Compound, Space group, Case, Method, Result
hexagonal In5Sr, "P6/mmm, no. 191", -, HSE06, frequency of the lowest Γ-point optical mode (negative values denote imaginary frequencies) 39.31 cm⁻¹
orthorhombic CdBeSeTe, "Pmm2, no. 25", "+1.5% equibiaxial strain in (100), other strain components zero", PBEsol, frequency of the lowest Γ-point optical mode (negative values denote imaginary frequencies) 65.40 cm⁻¹
monoclinic RbCsH2S2, "Pm, no. 6", -, PET-OMat-S (machine-learned potential), frequency of the lowest Γ-point optical mode (negative values denote imaginary frequencies) 34.46 cm⁻¹
InAlN2, P3m1, at 4 GPa, r²SCAN, frequency of the lowest Γ-point optical mode (negative values denote imaginary frequencies) 148.9 cm⁻¹; Tr(κL)/3 at 300 K 101.6 W m⁻¹ K⁻¹; lattice thermal conductivity perpendicular to the c axis at 300 K 111.4 W m⁻¹ K⁻¹; phonon thermal conductivity along the c-axis at 300 K 82.11 W m⁻¹ K⁻¹; isotropic average of the lattice thermal conductivity tensor at 300 K in the absence of isotopic disorder 102.8 W m⁻¹ K⁻¹
tetragonal Mg2RbKP2, "P4mm, no. 99", -, r²SCAN, frequency of the lowest Γ-point optical mode (negative values denote imaginary frequencies) 86.00 cm⁻¹; Tr(κL)/3 at 300 K 3.215 W m⁻¹ K⁻¹; lattice thermal conductivity perpendicular to the c axis at 300 K 4.265 W m⁻¹ K⁻¹; phonon thermal conductivity along the c-axis at 300 K 1.115 W m⁻¹ K⁻¹; isotropic average of the lattice thermal conductivity tensor at 300 K in the absence of isotopic disorder 3.265 W m⁻¹ K⁻¹
tetragonal Al3NP2, "P-4m2, no. 115", -1.5% uniaxial strain parallel to [001], PBEsol, frequency of the lowest Γ-point optical mode (negative values denote imaginary frequencies) 91.33 cm⁻¹; Tr(κL)/3 at 300 K 25.86 W m⁻¹ K⁻¹; lattice thermal conductivity perpendicular to the c axis at 300 K 30.44 W m⁻¹ K⁻¹; phonon thermal conductivity along the c-axis at 300 K 16.69 W m⁻¹ K⁻¹; isotropic average of the lattice thermal conductivity tensor at 300 K in the absence of isotopic disorder 25.86 W m⁻¹ K⁻¹
trigonal ordered ZnSe0.5Te0.5, "P3m1, no. 156", under 0.5 GPa, r²SCAN, frequency of the lowest Γ-point optical mode (negative values denote imaginary frequencies) 28.79 cm⁻¹
cubic AlCuNiZr, "F-43m, no. 216", under biaxial strain of +1.5% in the (001) plane, r²SCAN, frequency of the lowest Γ-point optical mode (negative values denote imaginary frequencies) 115.4 cm⁻¹
tetragonal ordered Sr0.5Ca0.5O, "I4_1/amd, no. 141", +3% uniaxial strain parallel to [110], PBEsol, frequency of the lowest Γ-point optical mode (negative values denote imaginary frequencies) 123.8 cm⁻¹; average ε∞ 3.865; directionally averaged long-wavelength refractive index 1.966
trigonal Y3AsBi2, "P-3m1, no. 164", at the lattice parameters of Y3PBi2, PBEsol, frequency of the lowest Γ-point optical mode (negative values denote imaginary frequencies) 75.47 cm⁻¹
tetragonal HfBa2S2Se2, "I4/mmm, no. 139", under biaxial strain of +2.4% in the (001) plane, SG4, frequency of the lowest Γ-point optical mode (negative values denote imaginary frequencies) 42.94 cm⁻¹
rhombohedral CdO, "R3m, no. 160", "+2% [0001] uniaxial strain, lateral dimensions fixed", r²SCAN, frequency of the lowest Γ-point optical mode (negative values denote imaginary frequencies) 46.53 cm⁻¹